DFT results

Mg3K2SiP4 (#21) by r2SCAN -> magnetic moment per formula unit 0.00 μB
Mo6Cr2CN (Fm-3m) by r2SCAN -> magnetic moment per formula unit 0.00 μB
sodium potassium chromium fluoride (Na2KCrF6) (#225) by PBE -> magnetic moment per formula unit 3.0 μB
Y2Cu2Ag (P4/mbm) by r²SCAN+rVV10 -> magnetic moment per formula unit 0.00 μB
Ti-Rh-Pd compound Ti3Rh2Pd (#123) by HSE06 -> magnetic moment per formula unit 2.13 μB
Cs4HgNi3F12 (R-3m) by PBE (remark: another spin order may be lower) -> magnetic moment per formula unit 6.0 μB
HfTaMnFe (P4mm) by r2SCAN -> magnetic moment per formula unit 0.00 μB
sodium pentafluorotellurate(IV) (NaTeF5) (#62) by r2SCAN -> magnetic moment per formula unit 0.00 μB
Eu-Os-Pt-Ga compound Eu2Os2PtGa10 (#127) by PBE+U -> magnetic moment per formula unit 0.00 μB
NASICON-type NaTi2As3O12 by HSE06 -> magnetic moment per formula unit 0.00 μB
lithium hafnium nitride (Li2Hf3N4) (#166) by PBEsol -> magnetic moment per formula unit 0.00 μB
strontium technetium oxide (Sr3TcO6) (#14) by PBE -> magnetic moment per formula unit 1.0 μB
NiBa2O3F (#129) by PBE+U (remark: another spin order may be lower) -> magnetic moment per formula unit 1.00 μB
Co8GeSi3 (#6) by r2SCAN (remark: another spin order may be lower) -> magnetic moment per formula unit 6.10 μB
AgSn2Sb3 (Cc) by r2SCAN -> magnetic moment per formula unit 0.00 μB
chromium(III) chloride (CrCl3) (#12) by revPBE (remark: it relaxed far from the starting structure) -> magnetic moment per formula unit 3.0 μB